First-principles data

With PET-OMAD-S (machine-learned potential), we obtain for Nb3CN2 (Immm) a unit cell volume of 129.0 Å³, a number of formula units Z of 2 and a volume per atom of 10.75 Å³. Calculations on YAuTe<sub>2</sub> (R3m, no. 160) with r²SCAN+rVV10 yield a unit cell volume (hexagonal axes) of 372.5 Å³ and a number of formula units Z of 3.